DFT results

At the r²SCAN level, HfCo2Ni [P4/mmm] shows a magnetic moment of 1.82 μB/formula unit.
According to r²SCAN, Ti6BeGa2 [P-62m, hexagonal] has a magnetic moment of 0.00 μB/formula unit.
According to r2SCAN+U, Rb2AgFeF6 [Fm-3m, cubic] has a magnetic moment of 0.00 μB/formula unit.
According to r²SCAN, Pd5TlSi [P4/mmm, tetragonal] has a magnetic moment of 0.00 μB/formula unit.
At the r2SCAN+rVV10 level, NaP5 [Pnma, orthorhombic] shows a magnetic moment of 0.00 μB/formula unit.
According to r²SCAN, Cs2NaPd3Tl4 [R3m, rhombohedral] has a magnetic moment of 0.52 μB/formula unit.
According to PBEsol, HfZn [Cmcm] has a magnetic moment of 0.00 μB/formula unit.
According to AM05, Hf3V2CN4 [R3m] has a magnetic moment of 0.26 μB/formula unit.
According to PBE, Co3Ge2 [P-6m2] (remark: other calculations of this phase find no net moment) has a magnetic moment of 1.94 μB/formula unit.
According to r²SCAN, Fe2Ni5Ga [P4/mmm, tetragonal] has a magnetic moment of 8.28 μB/formula unit.
At the r2SCAN+rVV10 level, PbThCl6 [P-31c, trigonal] shows a magnetic moment of 0.00 μB/formula unit.
According to r²SCAN, La2TeS2 [P-3m1] has a magnetic moment of 0.00 μB/formula unit.
According to r2SCAN+U+rVV10, CaMn4O8 [P-1] has a magnetic moment of 0.00 μB/formula unit.
According to r²SCAN, Ba3Ge4Ta6O26 [P-62m, hexagonal] has a magnetic moment of 0.00 μB/formula unit.
At the r²SCAN level, lead molybdenum oxide (PbMoO4) [P2_1/c, monoclinic] shows a magnetic moment of 0.00 μB/formula unit.
At the r²SCAN level, HfNbAs [Pnma, orthorhombic] shows a magnetic moment of 0.00 μB/formula unit.
According to r2SCAN+rVV10, Ruddlesden-Popper Ba2PbO4 [I4/mmm] has a magnetic moment of 0.00 μB/formula unit.
According to r²SCAN, NbCo4Ru5 [P4/mmm] (remark: another spin order may be lower) has a magnetic moment of 7.48 μB/formula unit.
At the PBE level, iron distannide (FeSn2) [Fmmm, orthorhombic] shows a magnetic moment of 0.00 μB/formula unit.
At the r²SCAN level, Ti8MnSn2 [Immm] shows a magnetic moment of 0.00 μB/formula unit.
At the r2SCAN+rVV10 level, PtAsP [P213] shows a magnetic moment of 0.00 μB/formula unit.
According to HSE06, Cu3TaTeSe2S [Cm, monoclinic] has a magnetic moment of 0.00 μB/formula unit.
At the r²SCAN level, Bi2Mn2O3Se2 [I4/mmm, tetragonal] shows a magnetic moment of 0.00 μB/formula unit.
At the r2SCAN+rVV10 level, In4GeTe3S [Pa-3, cubic] shows a magnetic moment of 0.00 μB/formula unit.